When IrCoNiSi6 (I4mm) is calculated with PET-MAD-S 1.6 (machine-learned potential), the unit cell volume is 244.3 Å³ and the number of atoms in the cell is 18. When CrMnO6Y2 (P2_1/c, #14) is calculated with r2SCAN+U, the unit cell volume (Z = 2) is 222.8 Å³. When F7KSnZr (Pmna, #53) is calculated with r²SCAN, the unit cell volume (40 atoms) is 618.0 Å³. When Cs2LiAgF6 (P-3m1) is calculated with r²SCAN, the unit cell volume is 178.4 Å³ and the number of atoms in the cell is 10. We ran PBEsol on Zn2SnSiN4 (I-4) and found that its unit cell volume is 187.3 Å³, its number of formula units Z is 2 and its volume per atom is 11.71 Å³. When Au2BaSi2 (I4/mmm, #139) is calculated with optPBE-vdW, the unit cell volume (10 atoms) is 220.0 Å³. We ran rev-vdW-DF2 on MgO3Sn2 (P4/nmm, #129) and found that its unit cell volume (Z = 2) is 211.5 Å³. We ran PBE on Al2GaInO6 (Cm, #8) and found that its unit cell volume is 226.1 Å³, its number of formula units Z is 2 and its volume per atom is 11.31 Å³. When BrSW (F-43m, #216) is calculated with PET-OMat-S (machine-learned potential), the unit cell volume is 1032 Å³ and the number of formula units Z is 16. We ran r²SCAN on Na2O2Pb (Pbcn, #60) and found that its unit cell volume (40 atoms) is 690.0 Å³. We ran LDA on AuRhSe2 (R-3m, #166) and found that its unit cell volume (hexagonal axes, Z = 3) is 256.4 Å³. When chalcopyrite CuGaS2 (I-42d) is calculated with r²SCAN, the unit cell volume is 297.4 Å³, the number of atoms in the cell is 16 and the volume per atom is 18.59 Å³. We ran PET-OMAD-S (machine-learned potential) on Cd2HgSeTe2 (I-4m2, #119) and found that its unit cell volume is 386.9 Å³ and its number of formula units Z is 2. When fluorite-type PtGa2 (Fm-3m) is calculated with MS2, the unit cell volume is 206.0 Å³ and the number of atoms in the cell is 12. When C13H15F5OZn (P-1) is calculated with r2SCAN+rVV10, the unit cell volume is 665.0 Å³, the number of formula units Z is 2 and the volume per atom is 9.500 Å³. We ran optB86b-vdW on Pt2CuGa (Cmmm) and found that its unit cell volume is 113.0 Å³, its number of atoms in the cell is 8 and its volume per atom is 14.13 Å³. When chalcopyrite ZnSnP2 (I-42d) is calculated with MACE-MPA-0 (machine-learned potential), the unit cell volume is 373.8 Å³ and the number of atoms in the cell is 16. When BiGeSbTe4 (R3m, #160) is calculated with LDA, the unit cell volume (hexagonal axes, 21 atoms) is 638.4 Å³. When Mn2O6Te (P4_2/mnm, #136) is calculated with r2SCAN+U, the unit cell volume (Z = 2) is 197.3 Å³. When CrOs3 (Pmmn) is calculated with MACE-MPA-0 (machine-learned potential), the unit cell volume is 109.8 Å³ and the number of formula units Z is 2. When AgZr4 (I4/mmm, #139) is calculated with r²SCAN, the unit cell volume (Z = 2) is 219.4 Å³ and the volume per atom is 21.95 Å³. When rhombohedral Sb2Te3 (R-3m, #166) is calculated with vdW-DF3-opt2, the unit cell volume (hexagonal axes) is 488.0 Å³, the number of formula units Z is 3 and the volume per atom is 32.53 Å³. We ran r²SCAN on IrRh3Al12 (Imm2) and found that its unit cell volume is 485.9 Å³ and its number of formula units Z is 2. We ran r²SCAN on AuIn2Mg (Cmcm, #63) and found that its unit cell volume (16 atoms) is 350.4 Å³.